DFT results

At the PBEsol+DMFT at 600 K with a fixed double counting, paramagnetic level, LuScV2Ge2 (I4mm, no. 107) (double counting: fixed, bands: pbesol, kelvin: 600) shows a paramagnet's gap by DMFT of 0.0 eV, a mass enhancement by DMFT of 1.55, an electronic heat capacity coefficient γ by DMFT, per formula unit of 31.2 mJ/(mol K²), a paramagnet's largest lasting local moment along one axis by DMFT of 0.90 μB and a largest instantaneous local moment along one axis by DMFT of 2.11 μB.
At the PBEsol+DMFT at 600 K with a fixed double counting, paramagnetic level, Mn2TiGe (Fm-3m, no. 225) (double counting: fixed, bands: pbesol, kelvin: 600) shows a paramagnet's gap by DMFT of 0.0 eV, a mass enhancement by DMFT of 2.64, an electronic heat capacity coefficient γ by DMFT, per formula unit of 35.1 mJ/(mol K²), a paramagnet's largest lasting local moment along one axis by DMFT of 1.36 μB and a largest instantaneous local moment along one axis by DMFT of 2.38 μB.
According to r2SCAN+DMFT at 600 K with J = 0.5 eV and a fixed double counting, paramagnetic, Sm2Mn2Co15 (R-3m, no. 166) (j: 0.5, double counting: fixed, bands: r2scan, kelvin: 600) (remark: 4f levels left out; 4f moments left out) has a paramagnet's gap by DMFT of 0.0 eV, a paramagnet's largest lasting local moment along one axis by DMFT of 1.16 μB and a largest instantaneous local moment along one axis by DMFT of 2.25 μB.
At the PBEsol+DMFT at 600 K with a fixed double counting, paramagnetic level, ThNi2P2 (P4/nmm) shows a paramagnet's gap by DMFT of 0.0 eV, a mass enhancement by DMFT of 1.16, an electronic heat capacity coefficient γ by DMFT, per formula unit of 6.7 mJ/(mol K²), a largest instantaneous local moment along one axis by DMFT of 1.02 μB and a paramagnet's largest lasting local moment along one axis by DMFT of 0.10 μB.
According to r2SCAN+DMFT at 600 K with a fixed double counting, paramagnetic, Fe2Si (P-3m1) has a paramagnet's gap by DMFT of 0.0 eV and a largest instantaneous local moment along one axis by DMFT of 2.49 μB.
At the r2SCAN+DMFT at 600 K, paramagnetic level, VCrGaN (Pnma) (double counting: following, bands: r2scan, kelvin: 600) shows a paramagnet's gap by DMFT of 0.0 eV, a lasting local moment by DMFT of 1.50 μB and an instantaneous local moment by DMFT of 2.45 μB.
According to r2SCAN+DMFT at 600 K with a fixed double counting, paramagnetic, Zr9CoPd8CuPb9 (I-4m2) (double counting: fixed, bands: r2scan, kelvin: 600) has a paramagnet's gap by DMFT of 0.0 eV, a paramagnet's largest lasting local moment along one axis by DMFT of 1.00 μB and a largest instantaneous local moment along one axis by DMFT of 1.52 μB.
According to r2SCAN+DMFT at 600 K with a fixed double counting, paramagnetic, Zr4MnCu (P4/mcc) has a paramagnet's gap by DMFT of 0.0 eV, a mass enhancement by DMFT of 1.14, an electronic heat capacity coefficient γ by DMFT, per formula unit of 16.8 mJ/(mol K²), a largest instantaneous local moment along one axis by DMFT of 2.19 μB and a paramagnet's largest lasting local moment along one axis by DMFT of 0.62 μB.
According to r2SCAN+DMFT at 600 K with a fixed double counting, paramagnetic, GdFe3Si2 (P6/mmm, no. 191) (double counting: fixed, kelvin: 600) has a paramagnet's gap by DMFT of 0.0 eV.
At the PBEsol+DMFT at 600 K with a fixed double counting, paramagnetic level, TaMn2 Laves phase (double counting: fixed, bands: pbesol, kelvin: 600) shows a paramagnet's gap by DMFT of 0.0 eV, a mass enhancement by DMFT of 1.90, an electronic heat capacity coefficient γ by DMFT, per formula unit of 29.8 mJ/(mol K²), a paramagnet's largest lasting local moment along one axis by DMFT of 1.10 μB and a largest instantaneous local moment along one axis by DMFT of 2.32 μB.
At the r2SCAN+DMFT at 600 K with a fixed double counting, paramagnetic level, Mn3Al2Si (C2/m, no. 12) (double counting: fixed, bands: r2scan, kelvin: 600) shows a paramagnet's gap by DMFT of 0.0 eV, a paramagnet's largest lasting local moment along one axis by DMFT of 2.20 μB and a largest instantaneous local moment along one axis by DMFT of 2.68 μB.
At the PBEsol+DMFT at 600 K with a fixed double counting, paramagnetic level, Zr4Ti3 (P6_3/m, no. 176) shows a paramagnet's gap by DMFT of 0.0 eV, a mass enhancement by DMFT of 1.09, an electronic heat capacity coefficient γ by DMFT, per formula unit of 20.0 mJ/(mol K²), a largest instantaneous local moment along one axis by DMFT of 1.65 μB and a paramagnet's largest lasting local moment along one axis by DMFT of 0.15 μB.
According to r2SCAN+DMFT at 600 K with a fixed double counting, paramagnetic, WRu2Zn (Fm-3m, no. 225) has a paramagnet's gap by DMFT of 0.0 eV, a mass enhancement by DMFT of 1.05 and a lasting local moment by DMFT of 0.00 μB.
According to PBEsol+DMFT at 600 K with U = 6.6 eV and a fixed double counting, paramagnetic, Fe2Cd (Fd-3m) (u: 6.6, double counting: fixed, bands: pbesol, kelvin: 600) has a paramagnet's gap by DMFT of 0.0 eV, a paramagnet's largest lasting local moment along one axis by DMFT of 2.02 μB and a largest instantaneous local moment along one axis by DMFT of 2.45 μB.
According to r2SCAN+DMFT at 600 K, paramagnetic, RuRe2O6 (P21/c) (double counting: following, bands: r2scan, kelvin: 600) has a paramagnet's gap by DMFT of 0.0 eV, a mass enhancement by DMFT of 1.02, an electronic heat capacity coefficient γ by DMFT, per formula unit of 9.3 mJ/(mol K²), a paramagnet's largest lasting local moment along one axis by DMFT of 0.03 μB and a largest instantaneous local moment along one axis by DMFT of 1.24 μB.
According to r2SCAN+DMFT at 600 K, paramagnetic, Sr2FeO3Br (P4/nmm, no. 129) (double counting: following, kelvin: 600) has a paramagnet's gap by DMFT of 2.1 eV, a paramagnet's largest lasting local moment along one axis by DMFT of 4.64 μB and a largest instantaneous local moment along one axis by DMFT of 4.67 μB.
According to PBEsol+DMFT at 600 K with a fixed double counting, paramagnetic, CoPd17Si9 (Amm2, no. 38) (double counting: fixed, bands: pbesol, kelvin: 600) has a paramagnet's gap by DMFT of 0.0 eV, a paramagnet's largest lasting local moment along one axis by DMFT of 1.66 μB and a largest instantaneous local moment along one axis by DMFT of 1.89 μB.
At the PBEsol+DMFT at 600 K with a fixed double counting, paramagnetic level, NiCu (P-6m2) shows a paramagnet's gap by DMFT of 0.0 eV, a mass enhancement by DMFT of 1.84, an electronic heat capacity coefficient γ by DMFT, per formula unit of 7.1 mJ/(mol K²), a largest instantaneous local moment along one axis by DMFT of 1.00 μB and a paramagnet's largest lasting local moment along one axis by DMFT of 0.24 μB.
According to r2SCAN+DMFT at 600 K with a fixed double counting, paramagnetic, TiP2 (Pnma) has a paramagnet's gap by DMFT of 0.0 eV, a mass enhancement by DMFT of 1.10, an electronic heat capacity coefficient γ by DMFT, per formula unit of 1.2 mJ/(mol K²), a largest instantaneous local moment along one axis by DMFT of 1.57 μB and a paramagnet's largest lasting local moment along one axis by DMFT of 0.00 μB.
At the PBEsol+DMFT at 600 K with a fixed double counting, paramagnetic level, HfTi3 (R-3m, no. 166) (double counting: fixed, bands: pbesol, kelvin: 600) shows a paramagnet's gap by DMFT of 0.0 eV, a mass enhancement by DMFT of 1.34, an electronic heat capacity coefficient γ by DMFT, per formula unit of 24.8 mJ/(mol K²), a paramagnet's largest lasting local moment along one axis by DMFT of 0.63 μB and a largest instantaneous local moment along one axis by DMFT of 1.77 μB.
At the r2SCAN+DMFT at 600 K with a fixed double counting, paramagnetic level, VBi3 (Pnma) (double counting: fixed, bands: r2scan, kelvin: 600) shows a paramagnet's gap by DMFT of 0.0 eV, a mass enhancement by DMFT of 1.33, an electronic heat capacity coefficient γ by DMFT, per formula unit of 7.5 mJ/(mol K²), a paramagnet's largest lasting local moment along one axis by DMFT of 0.45 μB and a largest instantaneous local moment along one axis by DMFT of 1.96 μB.
At the r2SCAN+DMFT at 600 K with a fixed double counting, paramagnetic level, Sc8Ti10N21 (Cm, no. 8) shows a paramagnet's gap by DMFT of 0.0 eV, a mass enhancement by DMFT of 1.07, an electronic heat capacity coefficient γ by DMFT, per formula unit of 8.0 mJ/(mol K²), a largest instantaneous local moment along one axis by DMFT of 1.34 μB and a paramagnet's largest lasting local moment along one axis by DMFT of 0.08 μB.
According to PBEsol+DMFT at 600 K with J = 0.3 eV and a fixed double counting, paramagnetic, CoPd6Te (Fm-3m, no. 225) (j: 0.3, double counting: fixed, bands: pbesol, kelvin: 600) has a paramagnet's gap by DMFT of 0.0 eV, a paramagnet's largest lasting local moment along one axis by DMFT of 1.80 μB and a largest instantaneous local moment along one axis by DMFT of 1.93 μB.
At the PBEsol+DMFT at 600 K with a fixed double counting, paramagnetic level, Fe3Sn (Pm-3m, no. 221) shows a paramagnet's gap by DMFT of 0.0 eV, a largest instantaneous local moment along one axis by DMFT of 2.41 μB and a paramagnet's largest lasting local moment along one axis by DMFT of 1.97 μB.
At the PBEsol+DMFT at 600 K with a fixed double counting, paramagnetic level, Nb7Fe8Sb8 (F-43m, no. 216) (double counting: fixed, bands: pbesol, kelvin: 600) shows a paramagnet's gap by DMFT of 0.0 eV, a mass enhancement by DMFT of 1.74, an electronic heat capacity coefficient γ by DMFT, per formula unit of 60.4 mJ/(mol K²), a paramagnet's largest lasting local moment along one axis by DMFT of 0.59 μB and a largest instantaneous local moment along one axis by DMFT of 1.81 μB.
According to PBEsol+DMFT at 600 K with a fixed double counting, paramagnetic, NbNiAs (Pnma, no. 62) has a paramagnet's gap by DMFT of 0.0 eV, a mass enhancement by DMFT of 1.18, an electronic heat capacity coefficient γ by DMFT, per formula unit of 1.0 mJ/(mol K²), an instantaneous local moment by DMFT of 1.724 μB and a lasting local moment by DMFT of 0.02 μB.
According to r2SCAN+DMFT at 600 K with a fixed double counting, paramagnetic, LaNi2GeH (Cmcm, no. 63) has a paramagnet's gap by DMFT of 0.0 eV, a mass enhancement by DMFT of 1.22, an electronic heat capacity coefficient γ by DMFT, per formula unit of 5.5 mJ/(mol K²), a largest instantaneous local moment along one axis by DMFT of 0.99 μB and a paramagnet's largest lasting local moment along one axis by DMFT of 0.06 μB.
At the PBEsol+DMFT at 600 K with a fixed double counting, paramagnetic level, YFe2Si2 (I4/mmm, no. 139) shows a paramagnet's gap by DMFT of 0.0 eV, a mass enhancement by DMFT of 2.63, an electronic heat capacity coefficient γ by DMFT, per formula unit of 41.8 mJ/(mol K²), a largest instantaneous local moment along one axis by DMFT of 2.08 μB and a paramagnet's largest lasting local moment along one axis by DMFT of 1.26 μB.
According to r2SCAN+DMFT at 600 K with a fixed double counting, paramagnetic, Fe4CoB3 (Cmcm) has a paramagnet's gap by DMFT of 0.0 eV, a largest instantaneous local moment along one axis by DMFT of 2.53 μB and a paramagnet's largest lasting local moment along one axis by DMFT of 2.10 μB.
At the PBEsol+DMFT at 600 K with J = 0.48 eV and a fixed double counting, paramagnetic level, Mn2SiC (P6_3/mmc, no. 194) (j: 0.48, double counting: fixed, bands: pbesol, kelvin: 600) shows a paramagnet's gap by DMFT of 0.0 eV, a mass enhancement by DMFT of 1.80, an electronic heat capacity coefficient γ by DMFT, per formula unit of 39.2 mJ/(mol K²), a paramagnet's largest lasting local moment along one axis by DMFT of 0.72 μB and a largest instantaneous local moment along one axis by DMFT of 1.91 μB.